Computed values

[SevenNet-0 (machine-learned potential)] NbNi2Cu3Al2 (P3m1): conventional cell volume = 107.8 Å³, number of atoms in the cell = 8
[r2SCAN] Sr2AlGe2 (C2/m): cell volume V (20 atoms) = 543.2 Å³, volume per atom = 27.16 Å³
[PBE] ZrTiSe4 (P-4m2): volume of the conventional unit cell = 139.0 Å³, number of atoms in the cell = 6, volume per atom = 23.17 Å³
[PET-OMat-S (machine-learned potential)] NiO (R-3m): unit cell volume (hexagonal axes) = 56.59 Å³, number of formula units Z = 3, volume per atom = 9.431 Å³
[r2SCAN] NaLa(SO4)2·H2O (P3_121): cell volume V (Z = 3) = 561.6 Å³
[PBEsol] RuIr3 (Pm-3m): cell volume = 55.53 Å³, number of atoms in the cell = 4
[MACE-MPA-0 (machine-learned potential)] CaSnWO6 (P312): unit cell volume (Z = 1) = 126.2 Å³
[r2SCAN] Cr2ZnGe (F-43m): unit cell volume (16 atoms) = 230.6 Å³, volume per atom = 14.41 Å³
[LDA] RbH (Pm-3m): unit-cell volume = 40.24 Å³, number of atoms in the cell = 2
[PBEsol] Hf5W2 (R-3m): volume of the conventional unit cell (hexagonal axes) = 406.7 Å³, number of formula units Z = 3, volume per atom = 19.37 Å³
[PBE] Hf2Nb5N7 (C2/m): conventional cell volume = 311.2 Å³, number of formula units Z = 2
[HSE06] TaFeNi2 (P4/mmm) (remark: doubtful: the cell isn't fully relaxed): unit cell volume (4 atoms) = 49.61 Å³